{"compound": "ZnPt₂RhO₆", "space_group": "Cmmm, No. 65", "method": "r2SCAN meta-GGA", "Im ε_inter at ħω = 3 eV": 8.7, "Im ε_inter at ħω = 5 eV": 6.7}
{"compound": "TaRu₂P", "space_group": "Cmcm, No. 63", "method": "r2SCAN meta-GGA", "Im ε_inter at ħω = 0.5 eV": 44, "Im ε_inter at ħω = 0.75 eV": 45, "Im ε_inter at ħω = 1 eV": 43, "Im ε_inter at ħω = 1.25 eV": 40, "Im ε_inter at ħω = 1.5 eV": 38, "Im ε_inter at ħω = 2 eV": 31}
{"compound": "HfCoNiCu", "space_group": "Pmmm", "method": "r2SCAN meta-GGA", "Im ε_inter at ħω = 0.5 eV": 6.7, "Im ε_inter at ħω = 0.75 eV": 15, "Im ε_inter at ħω = 1 eV": 22, "Im ε_inter at ħω = 1.25 eV": 39, "Im ε_inter at ħω = 1.5 eV": 49, "Im ε_inter at ħω = 2 eV": 43}
{"compound": "Sr₃Au₂Ge₂", "space_group": "C2/m, No. 12", "method": "r2SCAN meta-GGA", "Im ε_inter at ħω = 0.5 eV": 21, "Im ε_inter at ħω = 0.75 eV": 22, "Im ε_inter at ħω = 1 eV": 19, "Im ε_inter at ħω = 1.25 eV": 14, "Im ε_inter at ħω = 1.5 eV": 9.9, "Im ε_inter at ħω = 2 eV": 12}
{"compound": "Ti₆IrZn", "space_group": "Pm3̄, No. 200", "method": "r2SCAN meta-GGA", "Im ε_inter at ħω = 0.5 eV": 78, "Im ε_inter at ħω = 0.75 eV": 60, "Im ε_inter at ħω = 1 eV": 51, "Im ε_inter at ħω = 1.25 eV": 48, "Im ε_inter at ħω = 1.5 eV": 37, "Im ε_inter at ħω = 2 eV": 24}
{"compound": "Y3RuRh2", "space_group": "P4/mmm", "method": "r2SCAN meta-GGA", "Im ε_inter at ħω = 3 eV": 9.5, "Im ε_inter at ħω = 5 eV": 9.6}
{"compound": "Y₂Al", "space_group": "I4/mmm, No. 139", "method": "r2SCAN meta-GGA", "Im ε_inter at ħω = 3 eV": 11, "Im ε_inter at ħω = 5 eV": 4.5}
{"compound": "Sc₃AsS₂", "space_group": "P3̄m1, No. 164", "method": "r2SCAN meta-GGA", "Im ε_inter at ħω = 3 eV": 5.3, "Im ε_inter at ħω = 5 eV": 6.1}